Compound & Space group & Theory & Result \\
\hline
Al$_{2}$FeB$_{2}$ & P4/mbm & r²SCAN & energy above hull 66 meV/atom; cohesive energy 4.97 eV/atom; states at Fermi level 0.30 per eV per atom; unenhanced Sommerfeld coefficient 3.55 mJ/(mol K²); density 4.58 g/cm³ \\
Ga$_{2}$Cu$_{4}$La$_{3}$ & C2/m & r²SCAN & energy above hull 45 meV/atom; cohesive energy 4.03 eV/atom; states at Fermi level 0.75 per eV per atom; unenhanced Sommerfeld coefficient 15.93 mJ/(mol K²); density 7.16 g/cm³ \\
Pd$_{2}$VNb & P4/mmm & r²SCAN & energy above hull 83 meV/atom; cohesive energy 5.08 eV/atom; states at Fermi level 0.73 per eV per atom; unenhanced Sommerfeld coefficient 6.92 mJ/(mol K²); density 9.69 g/cm³ \\
YOs4P12 & Im-3 & r²SCAN & energy above hull 48 meV/atom; cohesive energy 5.20 eV/atom; states at Fermi level 0.26 per eV per atom; unenhanced Sommerfeld coefficient 10.5 mJ/(mol K²); density 7.69 g/cm³; formation energy with spin-orbit coupling -0.648 eV/atom \\
Al$_{2}$CuRh$_{2}$FeTi$_{2}$ & P$\bar{4}$m2 & r²SCAN & energy above hull 12 meV/atom; cohesive energy 5.20 eV/atom; states at Fermi level 0.47 per eV per atom; unenhanced Sommerfeld coefficient 8.88 mJ/(mol K²); density 7.26 g/cm³ \\
Au$_{2}$Sc$_{5}$ & Ibam & r²SCAN & energy above hull 75 meV/atom; cohesive energy 4.39 eV/atom; states at Fermi level 0.45 per eV per atom; unenhanced Sommerfeld coefficient 7.42 mJ/(mol K²); density 6.76 g/cm³; formation energy with spin-orbit coupling -0.573 eV/atom \\
Ba2Zn3In4Ge & P-4m2 & r²SCAN & energy above hull 54 meV/atom; cohesive energy 2.60 eV/atom; states at Fermi level 0.33 per eV per atom; unenhanced Sommerfeld coefficient 7.8 mJ/(mol K²); density 6.46 g/cm³ \\
Pu$_{3}$RbO$_{9}$ & P$\bar{1}$ & r2SCAN+U & energy above hull 164 meV/atom; states at Fermi level 0.06 per eV per atom; unenhanced Sommerfeld coefficient 1.9 mJ/(mol K²); density 6.89 g/cm³; states at Fermi level with spin-orbit coupling 0.07 per eV per atom \\
CuPd$_{6}$As & I4/mmm & r²SCAN & energy above hull 57 meV/atom; cohesive energy 4.10 eV/atom; states at Fermi level 0.51 per eV per atom; unenhanced Sommerfeld coefficient 9.52 mJ/(mol K²); density 11.13 g/cm³ \\
VRh2Pt & Ama2 & r²SCAN & energy above hull 1 meV/atom; cohesive energy 5.77 eV/atom; states at Fermi level 0.78 per eV per atom; unenhanced Sommerfeld coefficient 7.32 mJ/(mol K²); density 13.6 g/cm³; formation energy with spin-orbit coupling -0.465 eV/atom \\
Ti$_{3}$CsF$_{9}$ & C2/m & r2SCAN+U & energy above hull 4 meV/atom; states at Fermi level 0.23 per eV per atom; unenhanced Sommerfeld coefficient 7.2 mJ/(mol K²); density 3.65 g/cm³ \\
CaIrInGa & Cmc21 & r²SCAN & energy above hull 51 meV/atom; cohesive energy 4.20 eV/atom; states at Fermi level 0.50 per eV per atom; unenhanced Sommerfeld coefficient 4.68 mJ/(mol K²); density 8.37 g/cm³; formation energy with spin-orbit coupling -0.577 eV/atom \\
Y$_{3}$O & R$\bar{3}$c & r²SCAN & energy above hull 99 meV/atom; cohesive energy 5.31 eV/atom; states at Fermi level 0.81 per eV per atom; unenhanced Sommerfeld coefficient 7.60 mJ/(mol K²); density 5.04 g/cm³ \\
Al$_{2}$Lu$_{3}$ & P4$_{2}$/mnm & r²SCAN & energy above hull 8 meV/atom; cohesive energy 4.40 eV/atom; states at Fermi level 0.59 per eV per atom; unenhanced Sommerfeld coefficient 6.90 mJ/(mol K²); density 8.12 g/cm³ \\
Ba2Pt4Ga3Bi & P-4m2 & r²SCAN & energy above hull 89 meV/atom; cohesive energy 4.57 eV/atom; states at Fermi level 0.40 per eV per atom; unenhanced Sommerfeld coefficient 9.5 mJ/(mol K²); density 10.99 g/cm³; formation energy with spin-orbit coupling -0.762 eV/atom \\
Zn$_{3}$AuNi$_{2}$Zr$_{3}$ & P$\bar{6}$2m & r²SCAN & energy above hull 0.0 meV/atom; cohesive energy 4.28 eV/atom; states at Fermi level 0.57 per eV per atom; unenhanced Sommerfeld coefficient 12.15 mJ/(mol K²); density 8.85 g/cm³; formation energy with spin-orbit coupling -0.488 eV/atom \\